Simulation summary

Compound  Space group  Method  net magnetic moment μ [μB/atom]
Tl2BaGeTe4  P-421c  r²SCAN  0.0
monoclinic YbSnP2O8  C2/c  r²SCAN  0.0